First-principles data

## rhombohedral Ge₃As₂Te₃ [R3m, No. 160]
DFT (r2SCAN) results
density: 5.82 g/cm³
energy above competing phases: 68 meV/atom
cohesive energy: 3.01 eV/atom
states at Fermi level: 0.04 per eV per atom

## hexagonal GdPdHg [P6̄2m, No. 189]
DFT (PBE) results
density: 11.46 g/cm³
energy above competing phases: -28 meV/atom
cohesive energy: 3.24 eV/atom
states at Fermi level: 0.90 per eV per atom

## tetragonal K₂NbCl₆ [P4/mnc, No. 128]
r²SCAN+rVV10 results
density: 2.69 g/cm³
energy above competing phases: -40 meV/atom
cohesive energy: 3.80 eV/atom

## rock-salt YS [Fm-3m], +0.8% biaxial strain in the (001) plane
DFT (PBEsol) results
density: 4.869 g/cm³
mean distance to the nearest neighbour: 2.725 Å
shortest distance from S to its first shell of neighbours: 2.725 Å
longest distance from S to its first shell of neighbours: 2.751 Å
strain normal to the (001) plane: -0.149 %
lab value: unstrained YS (cubic, Fm-3m): density = 4.95 g/cm³ (theoretical density)